DFT results

crystal	symmetry	system	method	result
rhombohedral rubidium scandium oxide (RbScO₂)	R-3m	-	r2SCAN meta-GGA	absolute value of the nuclear quadrupole coupling constant of scandium 18.3 MHz; highest ν_NQR(Sc) 3.91 MHz; Vzz(O) -0.32 ×10²¹ V/m²; η of the EFG at O 0.00; absolute value of the nuclear quadrupole coupling constant of oxygen 0.197 MHz; highest ν_NQR(O) 0.059 MHz
Sr4Ca2Bi5	Ibam	-	r²SCAN+rVV10	product of resistivity and electron mean free path along the least favourable axis 134 ×10⁻¹⁶ Ω m²
tetragonal Mn₄Fe₂GeSi	P-4m2	-3.6% biaxial strain in the (001) plane	DFT-LDA	calculated band gap Eg 0.00 eV
orthorhombic U₂Co₃Al₉ intermetallic	Cmcm	-	r2SCAN meta-GGA	number of electrons in occupied 3p states per Al atom 2.0; Al 3p-band center vs. EF (occupied states) -3.38 eV
hexagonal SrAgBi intermetallic	P6₃/mmc	(10-10) surface plane, terminated by a half-occupied layer of Sr over AgBi	r²SCAN+rVV10	outward shift δz of outer Sr atoms with respect to mid-slab -0.35 Å
tetragonal cerium uranium antimonide (CeUSb₂)	P4/mmm	-	r2SCAN meta-GGA	volume per atom 32.8 Å3/atom
monoclinic hafnium tungsten oxide (HfWO₄)	P2₁/c	-	r2SCAN meta-GGA	formation enthalpy -2.84 eV/atom
Cu2MgGeTe4	I-42m	holes	HSE06 + spin-orbit coupling	highest power factor normalised by the relaxation time at 300 K 5.4 ×10¹⁰ W/(m K² s); highest power factor normalised by the relaxation time at 600 K 15 ×10¹⁰ W/(m K² s); highest power factor normalised by the relaxation time at 900 K 30 ×10¹⁰ W/(m K² s)